Computed values

Calculations on Cu2AlGaSe4 [No. 82] with HSE06 yield a conventional cell volume of 352.8 Å³ and a number of formula units Z of 2.